| formula | space group | theory | result |
|---|---|---|---|
| Ta$_7$V | #47 | DFT (PBEsol) | unit cell volume (8 atoms) 137.4 Å³ |
| HgB$_4$N$_4$ | #187 | r2SCAN meta-GGA | unit cell volume (Z = 3) 311.6 Å³; volume per atom 11.54 Å³ |
| YSc$_2$GaN$_4$ | #8 | PET-OMat-S+D3(BJ) (machine-learned potential) | unit cell volume (Z = 2) 187.9 Å³; volume per atom 11.75 Å³ |
| TiWTaC$_3$ | #12 | PET-OMat-S (machine-learned potential) | unit cell volume 255.1 Å³; number of formula units Z 4 |
| Ti$_3$O | #149 | DFT (PBEsol) | unit cell volume (24 atoms) 317.1 Å³ |
| ZrTi3O8 | P2 | DFT (PBE) | unit cell volume 132.7 Å³; number of atoms in the cell 12 |
| MoPt$_3$Si$_5$ | #156 | PET-OMat-S (machine-learned potential) | unit cell volume (Z = 1) 149.4 Å³; volume per atom 16.60 Å³ |
| Cs$_7$BiTe | #38 | rev-vdW-DF2 | unit cell volume 1139 Å³; number of formula units Z 2 |
| Ba$_2$MgCd$_3$Ge$_4$ | #21 | PET-OMAD-S (machine-learned potential) | unit cell volume 483.5 Å³; number of formula units Z 2 |
| potassium tetrachloroplumbate(II) | #55 | r2SCAN+rVV10 | unit cell volume 427.3 Å³; number of formula units Z 2 |
| rhombohedral potassium metaniobate | #160 | optB86b-vdW | unit cell volume (hexagonal axes) 199.4 Å³; number of atoms in the cell 15 |
| hafnium germanate | #88 | DFT (PBE) | unit cell volume (24 atoms) 253.1 Å³; volume per atom 10.55 Å³ |
| La$_2$SiN$_2$S$_2$ | #14 | r2SCAN+rVV10 | unit cell volume (Z = 4) 571.2 Å³ |
| ZrTiNi$_2$Ge$_2$ | #115 | HSE06 hybrid DFT | unit cell volume 94.09 Å³; number of formula units Z 1 |
| NaBaMoN$_3$ | #15 | r2SCAN meta-GGA | unit cell volume (24 atoms) 367.9 Å³ |
| SrAcTi$_2$O$_6$ | #225 | r2SCAN meta-GGA | unit cell volume (Z = 4) 493.6 Å³; volume per atom 12.34 Å³ |
| tungsten mononitride | #186 | PET-OMAD-S (machine-learned potential) | unit cell volume (Z = 2) 46.02 Å³; volume per atom 11.51 Å³ |
| cubic caesium silver bismuth bromide | - | PET-MAD-S 1.6 (machine-learned potential) | unit cell volume 1456 Å³; number of formula units Z 4 |
| Mg4TiSiO8 | F-43m | DFT (PBE) | unit cell volume (56 atoms) 580.6 Å³ |
| Mn$_3$Fe | #63 | r2SCAN meta-GGA | unit cell volume (16 atoms) 209.6 Å³ |
| Rb$_2$PdSe$_2$ | #71 | r2SCAN meta-GGA | unit cell volume (Z = 2) 296.1 Å³ |
| Y3MnO6 | P1 | r2SCAN+U | unit cell volume (10 atoms) 133.9 Å³ |
| BaSr$_3$Cu$_4$Sb$_4$ | #12 | HSE06 hybrid DFT | unit cell volume 651.3 Å³; number of formula units Z 2 |
| thallium gallium selenide | #140 | HSE06 hybrid DFT | unit cell volume 431.7 Å³; number of formula units Z 4; volume per atom 26.98 Å³ |